Simulation summary

LaVF6 (Cmme); PBE+U (remark: another spin order may be lower); net moment 2.0 μB/formula unit
XeO3 (Pnma); r2SCAN+D4; total spin moment per formula unit 0.00 μB
Co3Ni5B4 (Amm2); PBEsol (remark: another spin order may be lower); total spin moment 1.76 μB/formula unit
KMn2Zn2As3 (P4mm); HSE06; total spin moment 0.00 μB per formula unit
IrCo2Ag (P4/mmm); vdW-DF-cx (remark: another spin order may be lower); magnetic moment per formula unit 4.42 μB
ZrMn2B4 (Imm2); WC (remark: another spin order may be lower); net magnetic moment 3.56 μB per formula unit
Y5Ge3C (P63/mcm); r2SCAN+rVV10; magnetic moment 0.00 μB/formula unit
tetragonal Heusler Rh2FeSn; r2SCAN; total magnetic moment per formula unit 4.1 μB
V2OH2F2 (C2/c); HSE06 (remark: another spin order may be lower); total spin moment 4.00 μB/formula unit
Co7Ga (Fm-3m); r2SCAN; net magnetic moment 11.94 μB/formula unit
CePdSb (P6_3/mmc); LDA (remark: other calculations of this phase find no net moment); total magnetic moment 0.98 μB per formula unit
CoSO4 (Cmcm); r2SCAN+U; total spin moment 0.00 μB per formula unit
Cu3InO6 (Cmmm); PBEsol (remark: other calculations of this phase find no net moment); net moment per formula unit 0.84 μB
Li2Cu2NpTe4 (C2/m); r2SCAN+rVV10; magnetic moment 3.30 μB/formula unit
Li2NbO3 (Immm); r2SCAN; magnetic moment 0.00 μB/formula unit
FeBeSi (I4mm); r2SCAN; net magnetic moment 0.00 μB/formula unit